rev-vdW-DF2 gives IrPb [P63/mmc] a unit cell volume (Z = 2) of 88.22 Å³ and a volume per atom of 22.05 Å³.

r2SCAN+rVV10 predicts that VMoBr₆ [P-6, no. 174] has a cell volume V of 419.7 Å³, a number of atoms in the cell of 16 and a volume per atom of 26.23 Å³.